First-principles data

According to DFT-HSE06, SnPdSr (P$\bar{6}$2m, hexagonal) has a unit cell volume of 221.3 Å³, a number of formula units Z of 3 and a volume per atom of 24.59 Å³.
According to HSE12, PdRhWV (Pmmm, orthorhombic) has a unit-cell volume of 55.93 Å³ and a number of formula units Z of 1.
At the DFT-PBEsol level, AlNbHf$_3$Si$_3$ (Pm, monoclinic) shows a unit cell volume (8 atoms) of 133.7 Å³ and a volume per atom of 16.71 Å³.
According to vdW-DF-cx, Be3CdS2Te2 (R3m) has a unit cell volume (hexagonal axes, 24 atoms) of 505.0 Å³.
According to DFT-PBEsol, GaScN$_2$ (P1, triclinic) has a unit-cell volume of 153.2 Å³ and a number of formula units Z of 3.
According to PET-OMat-S (machine-learned potential), V$_2$MnCa$_2$O$_8$ (C2/m, monoclinic) has a cell volume V (Z = 2) of 320.0 Å³.
According to DFT (LDA), LiAgSe (P63/mmc) (remark: doubtful: it relaxed to a cell whose proportions differ from the given one's by over 8%) has a cell volume of 106.5 Å³, a number of formula units Z of 2 and a volume per atom of 17.76 Å³.
At the DFT-r2SCAN level, TaSrO$_2$ (C2/m, monoclinic) shows a conventional cell volume of 106.9 Å³ and a number of atoms in the cell of 8.